Task: estimate the DFT-r2SCAN result for orthorhombic chromium vanadate (space group Cmcm).
Answer: unit cell volume 276.8 Å³, number of formula units Z 4 and volume per atom 11.53 Å³

Q: What does DFT-r2SCAN give for LaZn2Al5 (space group Immm)?
A: The unit cell volume (Z = 2) is 298.4 Å³.